Calculated properties

Formula & Symmetry & Case & Functional & Remark & Result & measured \\
\hline
NaMgIn2Br5 & #36 & - & r2SCAN+rVV10 & - & In 5s orbital occupancy per atom 1.9; In 5s-band center vs. VBM (occupied states) -2.61 eV; In 5p orbital occupancy per atom 0.9; Br 4p orbital occupancy per atom 5.6; Br 4p-band center vs. VBM (occupied states) -2.71 eV & - \\
monoclinic hafnium dioxide & #14 & pair made of an indium-on-hafnium substitution and a silicon-on-hafnium substitution (In_{Hf}–Si_{Hf}) & HSE & some electrons of In_Hf–Si_Hf(-3) may be the host's own; some electrons of Si_Hf(-2) may be the host's own & binding energy Eb (energy cost of separating the pair) for In_{Hf}[-] + Si_{Hf}[2-] ⇌ (In_{Hf}–Si_{Hf})[3-] -0.15 eV & - \\
non-crystalline Sb0.1Se0.9 & - & - & r2SCAN+rVV10 & a learned potential made the glass & ε_static 12.7 & - \\
AlB2-type zirconium boride (10-11) surface & #191 & top layer B, then Zr & r²SCAN & - & work function Φ 4.1 eV & ZrB2 (P6/mmm): work function 3.69 eV (extrapolated to 0 K from linear high-temperature dependence) \\
Fr4NaCl5 & R-3m & - & r2SCAN+rVV10 & - & average volume per atom 39 Å³/atom & - \\
Ba4Bi2O & I4/mmm & - & r2SCAN+rVV10 & - & elastic shear modulus 22.1 GPa; E 55.4 GPa & - \\
Mo2Ru2CoIrSi6 & #42 & - & GGA-PBEsol & - & longitudinal sound speed in the polycrystalline material 5.889 km/s; S-wave velocity of the polycrystalline material 2.323 km/s; Debye temperature derived from elastic moduli 317.9 K & - \\
La2Au3Sb & #69 & - & r²SCAN & - & main component Vzz of the EFG tensor at Sb -14.9 ×10²¹ V/m²; (Vxx − Vyy)/Vzz at the Sb site 0.01; unsigned quadrupole coupling constant (QCC) of Sb 196 MHz; maximum antimony nuclear quadrupole resonance (NQR) frequency 58.7 MHz & - \\
Fr2RhF5 & #123 & - & GGA-PBEsol & - & average volume per atom 23 Å³/atom & - \\
CuGa2S4 & #111 & - & r²SCAN & - & total magnetic moment per atom 0.0 Bohr magnetons per atom & - \\
CdAl4P4Se & #160 & - & BEEF-vdW & - & CBM effective mass 0.37 mₑ & - \\
Nb5AlAs2 & #140 & - & r²SCAN & - & CIELAB lightness L* 79; CIELAB red-green coordinate a* 0.00; CIE 1976 b* coordinate 2; chroma C* 2 & - \\